We ran r2SCAN+SOC on Tl4GeS4 (#9) and found that its intrinsic conductivity normalised by the scattering time τ along the axis of highest σ at 900 K is 0.00021 ×10¹⁸ per Ω m s, its undoped electrical conductivity normalised by relaxation time τ (second principal axis, 900 K) is 0.00018 ×10¹⁸ per Ω m s and its σ_3/τ (undoped, 900 K) is 0.00014 ×10¹⁸ per Ω m s.

We ran r2SCAN+SOC on Bi3InS6 (#36) (remark: The undoped crystal's own electrons and holes change the coefficient by 10 μV/K or more up to 10¹⁸ per cm³ at 900 K, and the second set's often at heavier doping and lower temperature too. Those values hang on the gap, and on giving electrons and holes the same relaxation time. r2SCAN usually makes a gap too narrow. HSE06 gives these bands a gap of 1.46 eV) and found that its ratio of a-axis electrical conductivity to relaxation time at 600 K without doping is 0.00020 ×10¹⁸ per Ω m s, its ratio of a-axis electrical conductivity to relaxation time at 900 K without doping is 0.013 ×10¹⁸ per Ω m s, its intrinsic σ/τ along b at 600 K is 0.00011 ×10¹⁸ per Ω m s, its intrinsic σ/τ along b at 900 K is 0.0069 ×10¹⁸ per Ω m s, its σ_cc/τ at zero doping and T = 600 K is 0.00018 ×10¹⁸ per Ω m s and its σ_cc/τ at zero doping and T = 900 K is 0.013 ×10¹⁸ per Ω m s.

When Ag2VO2(AsO4) (#2) is calculated with r2SCAN+SOC (remark: The undoped crystal's own electrons and holes change the coefficient by 10 μV/K or more up to 10¹⁸ per cm³ at 900 K, and the second set's often at heavier doping and lower temperature too. Those values hang on the gap, and on giving electrons and holes the same relaxation time. r2SCAN usually makes a gap too narrow. HSE06 gives these bands a gap of 2.88 eV; The holes are so heavy that they may hop rather than move in bands, which the calculation assumes), the ratio of electrical conductivity to relaxation time at 900 K without doping is 0.00052 ×10¹⁸ per Ω m s.

When Y3Ag3TiS8 (R-3m) is calculated with r2SCAN+SOC (remark: The undoped crystal's own electrons and holes change the coefficient by 10 μV/K or more up to 10¹⁹ per cm³ at 900 K, and the second set's often at heavier doping and lower temperature too. Those values hang on the gap, and on giving electrons and holes the same relaxation time. r2SCAN usually makes a gap too narrow. HSE06 gives these bands a gap of 1.70 eV), the ratio of a-axis electrical conductivity to relaxation time at 600 K without doping is 0.0044 ×10¹⁸ per Ω m s, the ratio of a-axis electrical conductivity to relaxation time at 900 K without doping is 0.13 ×10¹⁸ per Ω m s, the σ_cc/τ at zero doping and T = 600 K is 0.0047 ×10¹⁸ per Ω m s and the σ_cc/τ at zero doping and T = 900 K is 0.14 ×10¹⁸ per Ω m s.

We ran HSE06+SOC on SrBiS2F (#129) and found that its ratio of a-axis electrical conductivity to relaxation time at 600 K without doping is 0.036 ×10¹⁸ per Ω m s and its ratio of a-axis electrical conductivity to relaxation time at 900 K without doping is 0.49 ×10¹⁸ per Ω m s.

We ran r2SCAN+SOC on InTeBr (#14) and found that its intrinsic conductivity normalised by the scattering time τ along the axis of highest σ at 900 K is 3.9e-05 ×10¹⁸ per Ω m s, its undoped electrical conductivity normalised by relaxation time τ (second principal axis, 900 K) is 3e-05 ×10¹⁸ per Ω m s and its σ_3/τ (undoped, 900 K) is 2.8e-05 ×10¹⁸ per Ω m s.

We ran r2SCAN+SOC on Sr4AsNTe (#63) (remark: The undoped crystal's own electrons and holes change the coefficient by 10 μV/K or more up to 10¹⁹ per cm³ at 900 K, and the second set's often at heavier doping and lower temperature too. Those values hang on the gap, and on giving electrons and holes the same relaxation time. r2SCAN usually makes a gap too narrow. HSE06 gives these bands a gap of 1.13 eV) and found that its ratio of a-axis electrical conductivity to relaxation time at 600 K without doping is 0.0088 ×10¹⁸ per Ω m s, its ratio of a-axis electrical conductivity to relaxation time at 900 K without doping is 0.14 ×10¹⁸ per Ω m s, its intrinsic σ/τ along b at 600 K is 0.0024 ×10¹⁸ per Ω m s, its intrinsic σ/τ along b at 900 K is 0.037 ×10¹⁸ per Ω m s, its σ_cc/τ at zero doping and T = 600 K is 0.0089 ×10¹⁸ per Ω m s and its σ_cc/τ at zero doping and T = 900 K is 0.15 ×10¹⁸ per Ω m s.

When TbIr3B2 (#191) is calculated with r2SCAN+SOC (remark: The undoped crystal's own electrons and holes change the coefficient by 10 μV/K or more up to 10²¹ per cm³ at 300 K, up to 10²¹ at 600 K and up to 10²¹ at 900 K, and the second set's often at heavier doping and lower temperature too. Those values, of which some even have their sign reversed, hang on the overlap, and on giving electrons and holes the same relaxation time. r2SCAN can close a real gap. In the DFT code and without spin-orbit coupling, HSE06 gives these bands no gap), the ratio of a-axis electrical conductivity to relaxation time at 300 K without doping is 200 ×10¹⁸ per Ω m s, the ratio of a-axis electrical conductivity to relaxation time at 600 K without doping is 190 ×10¹⁸ per Ω m s, the ratio of a-axis electrical conductivity to relaxation time at 900 K without doping is 190 ×10¹⁸ per Ω m s, the σ_cc/τ at zero doping and T = 300 K is 670 ×10¹⁸ per Ω m s, the σ_cc/τ at zero doping and T = 600 K is 700 ×10¹⁸ per Ω m s and the σ_cc/τ at zero doping and T = 900 K is 710 ×10¹⁸ per Ω m s.

We ran HSE06+SOC on stannite Ag2CdGeSe4 and found that its ratio of a-axis electrical conductivity to relaxation time at 600 K without doping is 0.0012 ×10¹⁸ per Ω m s, its ratio of a-axis electrical conductivity to relaxation time at 900 K without doping is 0.035 ×10¹⁸ per Ω m s, its σ_cc/τ at zero doping and T = 600 K is 0.0011 ×10¹⁸ per Ω m s and its σ_cc/τ at zero doping and T = 900 K is 0.032 ×10¹⁸ per Ω m s.

We ran r2SCAN+SOC on BaAg2SiSe2S2 (#5) and found that its ratio of electrical conductivity to relaxation time at 600 K without doping is 7.9e-05 ×10¹⁸ per Ω m s and its ratio of electrical conductivity to relaxation time at 900 K without doping is 0.0046 ×10¹⁸ per Ω m s.

When silver orthophosphate (Ag3PO4) (#31) is calculated with r2SCAN+SOC (remark: The undoped crystal's own electrons and holes change the coefficient by 10 μV/K or more up to 10¹⁹ per cm³ at 600 K and up to 10²⁰ at 900 K, and the second set's often at heavier doping and lower temperature too. Those values, of which some even have their sign reversed, hang on the gap, and on giving electrons and holes the same relaxation time. r2SCAN usually makes a gap too narrow. HSE06 gives these bands a gap of 1.85 eV), the ratio of electrical conductivity to relaxation time at 600 K without doping is 0.021 ×10¹⁸ per Ω m s and the ratio of electrical conductivity to relaxation time at 900 K without doping is 0.30 ×10¹⁸ per Ω m s.

We ran r2SCAN+SOC on SrBiBS4 (C2/m) and found that its intrinsic conductivity normalised by the scattering time τ along the axis of highest σ at 900 K is 0.0010 ×10¹⁸ per Ω m s, its undoped electrical conductivity normalised by relaxation time τ (second principal axis, 900 K) is 0.00018 ×10¹⁸ per Ω m s and its σ_3/τ (undoped, 900 K) is 6.9e-05 ×10¹⁸ per Ω m s.